Simulation summary

According to r2SCAN with HSE06 band edges, the H interstitial in CuPt-ordered Ga2AsP (R3m, #160) (in the growth that favours it most) has a defect formation energy at the valence band maximum (q = +1) of 1.37 eV, a defect formation energy at the valence band maximum (q = 0) of 2.83 eV and a defect formation energy at the valence band maximum (q = -1) of 3.25 eV.
According to r²SCAN, Hg2Be3S3Te2 (R3m, #160) has an E_form of -0.45 eV per atom.
According to r²SCAN, MgNi6Si4 (P-6m2) has an elastic tensor component C11 of 251 GPa, an elastic tensor component C12 of 151 GPa, an elastic tensor component C13 of 143 GPa, an elastic tensor component C33 of 245 GPa and an elastic tensor component C44 of 63.7 GPa.
At the r²SCAN level, Co58Fe22Ta20 glass (remark: a learned potential made the glass) shows a density (d) of 11.00 g/cm³, an average atomic coordination of 12.6, a mean bond length of 2.617 Å and a formation energy per atom of 0.0555 eV per atom.
At the r²SCAN level, Sb3Te2 (R-3m) shows a lattice parameter along the a axis of 4.228 Å, a unit cell dimension c of 31.26 Å, a theoretical density of 6.387 g/cm³, a mean NN distance of 2.999 Å and an average distance between Te and its 6 nearest neighbours of 3.304 Å.
According to SevenNet-0 (machine-learned potential), the (001) surface of Au5Zn2 (C2/c) (11.0 Å film) has a surface energy σ of 0.63 J m⁻².
According to r2SCAN+U, KBa4U3O12 (Im-3m, #229) has a ΔE_hull of 28 meV/atom and a theoretical density of 7.04 g/cm³.
According to r²SCAN, Zr5Co2Rh (I4/mcm, #140) has a bare intraband plasma frequency ħω_p of 2.42 eV, a lowest plasmon energy of 16.37 eV, a −ε_1/ε_2 at 633 nm of 0.14, a solar absorptivity of the opaque material of 37 %, a T_lum (film thickness 10 nm) of 19 % and a width of the hyperbolic frequency range of 0.00 eV.
According to HSE06, Ag5In2 (Cccm, #66) has a N(E) within ~0.4 eV of E_F of 0.275 states/eV per atom.
At the r2SCAN+U level, Ca2CoFeO6 (P-1) shows a bare plasma frequency ω_pl of 1.08 eV, a root-mean-square Fermi velocity of 3.54 ×10⁵ m/s, a ρλ of 162 ×10⁻¹⁶ Ω m², an ω_p,min of 0.55 eV, a maximum plasma frequency of 1.63 eV and an electrical resistivity times electron mean free path (ρ·λ) for transport along the best axis of 77.7 ×10⁻¹⁶ Ω m².
According to r²SCAN, Ca4AlSi3 (Pmm2, #25) has a bare intraband plasma frequency ħω_p of 2.42 eV, a lowest unscreened intraband plasma energy over electric-field directions of 0.70 eV, a lowest plasmon energy of 13.06 eV, a solar absorptivity of the opaque material of 59 %, a T_lum (film thickness 10 nm) of 33 % and a width of the hyperbolic frequency range of 0.40 eV.
According to r2SCAN+rVV10, KLi2LaSb2 (P-3m1, #164) has a ΔE_hull of 0.0 meV/atom, a cohesive energy (E_coh) of 3.31 eV per atom, a theoretical density of 4.20 g/cm³ and a formation enthalpy with spin-orbit coupling of -0.982 eV per atom.